First-principles data

Calculations on WMoVSe6 (space group Cm) with r2SCAN+D3(BJ) yield a cell volume of 366.4 Å³, a number of formula units Z of 2 and a volume per atom of 20.35 Å³.
With r2SCAN meta-GGA, we obtain for Ti3W2B4C3 (space group P-6m2) a cell volume of 114.4 Å³, a number of formula units Z of 1 and a volume per atom of 9.530 Å³.
With SCAN+rVV10, we obtain for Mo4SiC2P (space group #187) a cell volume of 101.0 Å³ and a number of formula units Z of 1.
With r2SCAN+rVV10, we obtain for CsCl-type MgRh (space group Pm-3m) a cell volume (Z = 1) of 29.22 Å³.
Calculations on PbGe5SSe5 (space group #6) with SCAN+rVV10 yield a cell volume of 280.5 Å³ and a number of atoms in the cell of 12.
Calculations on HgS (space group #36) with DFT (PBE) yield a cell volume (8 atoms) of 217.4 Å³.
Calculations on ZrTi2N4 (space group #62) with r2SCAN meta-GGA yield a cell volume of 346.6 Å³, a number of atoms in the cell of 28 and a volume per atom of 12.38 Å³.
Calculations on MgV5O10 (space group #1) with r2SCAN+U+rVV10 yield a cell volume of 173.0 Å³ and a number of formula units Z of 1.
With SevenNet-0 (machine-learned potential), we obtain for BeHgGeS4 (space group #82) a cell volume (Z = 2) of 302.7 Å³.
Calculations on Be2Al3As3Te2 (space group R3m) with r2SCAN meta-GGA yield a cell volume (hexagonal axes) of 685.2 Å³, a number of formula units Z of 3 and a volume per atom of 22.84 Å³.
With MACE-MPA-0 (machine-learned potential), we obtain for SbAs (space group #160) (remark: doubtful: it relaxed to a cell whose proportions differ from the given one's by over 8%) a cell volume (hexagonal axes) of 163.6 Å³, a number of formula units Z of 3 and a volume per atom of 27.26 Å³.
Calculations on LiLa3HfTiO9 (space group P3c1) with r2SCAN meta-GGA yield a cell volume of 386.7 Å³, a number of atoms in the cell of 30 and a volume per atom of 12.89 Å³.
Calculations on Mn2Cu5O6 (space group P-31m) with PBE+U yield a cell volume of 144.7 Å³ and a number of formula units Z of 1.
With r2SCAN meta-GGA, we obtain for Al3NAs2 (space group #156) a cell volume (6 atoms) of 110.0 Å³.
Calculations on BaMgGa3 (space group #22) with OFR2 yield a cell volume of 457.1 Å³, a number of atoms in the cell of 20 and a volume per atom of 22.86 Å³.
With PET-OMAD-S (machine-learned potential), we obtain for PbSb2Te4 (space group #119) a cell volume (14 atoms) of 468.4 Å³.
Calculations on CsVAs2 (space group Fd-3m) with r2SCAN+D3(BJ)-ATM+SOC yield a cell volume (Z = 8) of 1144 Å³.
Calculations on TiMoN (space group P4/nmm) with DFT (PBEsol) yield a cell volume of 69.47 Å³ and a number of atoms in the cell of 6.
With PET-OMAD-S (machine-learned potential), we obtain for antifluorite Mg2C a cell volume of 160.0 Å³ and a number of atoms in the cell of 12.
Calculations on AuYTe2 (space group #160) with HSE06+D3(BJ) yield a cell volume (hexagonal axes, Z = 3) of 380.8 Å³ and a volume per atom of 31.73 Å³.
With DFT-LDA, we obtain for MgZnSn4O10 (space group #38) a cell volume (32 atoms) of 417.7 Å³.
Calculations on BaB6 (space group #221) with PET-OMAD-S (machine-learned potential) yield a cell volume of 76.61 Å³, a number of formula units Z of 1 and a volume per atom of 10.94 Å³.
With PET-MAD-S 1.6 (machine-learned potential), we obtain for CaF2 (space group Fm-3m) a cell volume of 162.0 Å³ and a number of atoms in the cell of 12.
Calculations on CuMgO2 (space group #187) with PBE+D3(BJ) yield a cell volume (12 atoms) of 150.4 Å³.